Computed values

| Crystal | Symmetry | Functional | Result |
|---|---|---|---|
| β-Si₃N₄ | - | LDA | volume of the unit cell 143.3 Å³; number of formula units Z 2; volume per atom 10.24 Å³ |
| Ca₁₁HfC₂₄ | C2/m | r²SCANh | volume of the unit cell 2249 Å³; number of atoms in the cell 144 |
| Cs₂Na₂Mg₄AsP₃ | I4mm | LDA | volume of the unit cell 621.9 Å³; number of formula units Z 2 |
| Mg2PtBr2 | P-3m1 | r²SCAN+rVV10 | volume of the unit cell 114.2 Å³; number of atoms in the cell 5 |
| CoVO(AsO₄) | C2/c | r²SCAN | volume of the unit cell (32 atoms) 375.4 Å³; volume per atom 11.73 Å³ |
| Mn₄Co₅Ga | R-3m | r²SCAN | volume of the unit cell (hexagonal axes) 350.7 Å³; number of atoms in the cell 30 |
| Ag4Al5 | P-1 | EAM (force field) | volume of the unit cell 150.3 Å³; number of atoms in the cell 9 |
| Cd₄S₂SeTe | I-42m | vdW-DF3-opt2 | volume of the unit cell 457.8 Å³; number of formula units Z 2 |
| rutile TaO2 | P42/mnm | PET-MAD-S 1.6 (machine-learned potential) | volume of the unit cell (Z = 2) 70.03 Å³ |
| ScSn₂Bi₃ | Pm | r²SCAN+rVV10 | volume of the unit cell (Z = 12) 2350 Å³ |
| Pa2NiAsP | P63/mmc | r²SCAN | volume of the unit cell 195.3 Å³; number of atoms in the cell 10 |
| ThS3 | P21/m | rVV10 | volume of the unit cell 208.3 Å³; number of atoms in the cell 8 |
| Ga7As6Sb | R3m | SevenNet-0 (machine-learned potential) | volume of the unit cell (hexagonal axes, 42 atoms) 1032 Å³ |
| Cs₂PdPt₂Se₄ | Fmmm | GGA-PBEsol | volume of the unit cell (36 atoms) 1028 Å³; volume per atom 28.55 Å³ |
| CuAu-ordered InGaP₂ | P-4m2 | GGA-PBEsol | volume of the unit cell 90.53 Å³; number of formula units Z 1; volume per atom 22.63 Å³ |
| Mg₃Co₂Ga₇ | C2/c | r²SCAN | volume of the unit cell (Z = 4) 779.0 Å³ |
| VSe | P-6m2 | r²SCAN+rVV10 | volume of the unit cell (Z = 1) 30.68 Å³; volume per atom 15.34 Å³ |
| Be₉BO₉N | Pmm2 | r²SCAN | volume of the unit cell 134.8 Å³; number of atoms in the cell 20 |
| CaZn2 | P6/mmm | r²SCAN | volume of the unit cell 64.50 Å³; number of formula units Z 1; volume per atom 21.50 Å³ |
| Bi₈Te₇ | P-3m1 | r²SCAN+rVV10 | volume of the unit cell (45 atoms) 1571 Å³ |
| Ag2Zn3O4 | P-42m | r²SCAN | volume of the unit cell 973.4 Å³; number of formula units Z 8 |
| ordered HgSe₀.₅S₀.₅ | Cmmm | PET-OMat-S (machine-learned potential) | volume of the unit cell 486.8 Å³; number of atoms in the cell 16 |
| tetragonal LaOBiS₂ | - | r²SCAN+rVV10 | volume of the unit cell 227.0 Å³; number of formula units Z 2 |
| LaYNb₂O₈ | I-4 | GGA-PBE | volume of the unit cell (24 atoms) 323.2 Å³ |
| TiTa₂Ru | Immm | HSE | volume of the unit cell (8 atoms) 130.0 Å³ |
| Fe3Rh2PdNi6 | Pmm2 | MACE-MPA-0 (machine-learned potential) | volume of the unit cell (Z = 1) 147.3 Å³; volume per atom 12.27 Å³ |
| KCr3S3 | P63/m | r²SCAN | volume of the unit cell (Z = 2) 290.6 Å³ |
| Sr₈NbRuO₁₂ | R-3 | GGA-PBEsol | volume of the unit cell (hexagonal axes, 66 atoms) 976.1 Å³; volume per atom 14.79 Å³ |
| AgInS₂ | P3m1 | PET-OMAD-S (machine-learned potential) | volume of the unit cell 96.64 Å³; number of formula units Z 1; volume per atom 24.16 Å³ |
| η-AuSn₄ | Ccce | r²SCAN | volume of the unit cell (20 atoms) 509.8 Å³ |
| Ba₂HfNbTe₆ | P3 | r²SCAN | volume of the unit cell (60 atoms) 2077 Å³; volume per atom 34.62 Å³ |
| Pb₃CdS₄ | Pm-3m | PET-MAD-S 1.6 (machine-learned potential) | volume of the unit cell 202.5 Å³; number of formula units Z 1 |